1. TiCrP [P-62m]: r2SCAN meta-GGA unit cell volume 113.9 Å³, number of formula units Z 3, volume per atom 12.66 Å³
2. IrCuAl₂ [Cmme]: r2SCAN meta-GGA unit cell volume 212.6 Å³, number of atoms in the cell 16, volume per atom 13.29 Å³
3. Ca₂H₂ClBr [P4mm]: r2SCAN+D3(BJ) unit cell volume 106.0 Å³, number of formula units Z 1
4. Sc₂Ge₂Te₅ [C2/m]: r2SCAN+rVV10 unit cell volume (Z = 6) 1536 Å³
5. Ir₂CoPtSi₂ [P3m1]: PET-OMat-S (machine-learned potential) unit cell volume 162.3 Å³, number of formula units Z 2
6. CuCdAuSiTe₄ [I-4]: HSE06+D3 unit cell volume (Z = 2) 450.2 Å³
7. Ba₃ScN₃ [P6₃/m]: r2SCAN meta-GGA unit cell volume 346.5 Å³, number of formula units Z 2, volume per atom 24.75 Å³
8. Ni₂CuAl [Fm-3m]: r2SCAN meta-GGA unit cell volume (Z = 4) 180.2 Å³
9. CdZnSe₂ [P-4m2]: PET-OMAD-S+D3(BJ) (machine-learned potential) unit cell volume 97.32 Å³, number of atoms in the cell 4
10. MoCr₂Pb₆ [C222]: DFT (PBE) (remark: not the ground state; doubtful) unit cell volume (18 atoms) 449.7 Å³
11. CaYAuGa [P4mm]: r2SCAN meta-GGA unit cell volume (4 atoms) 94.16 Å³, volume per atom 23.54 Å³
12. WSTe [P-6m2]: rVV10 unit cell volume (Z = 4) 268.3 Å³, volume per atom 22.36 Å³
13. niobia [I4/mmm]: SevenNet-l3i5 (machine-learned potential) unit cell volume (Z = 2) 275.4 Å³, volume per atom 19.67 Å³
14. KRhSSe [R3m]: N12 unit cell volume (hexagonal axes) 253.7 Å³, number of formula units Z 3, volume per atom 21.14 Å³
15. Ga₇P₂As₅ [R3m]: PET-OMAD-S (machine-learned potential) unit cell volume (hexagonal axes) 921.1 Å³, number of formula units Z 3
16. PdPt₄Ni₃ [I4/mmm]: MACE-MPA-0 (machine-learned potential) unit cell volume 223.7 Å³, number of atoms in the cell 16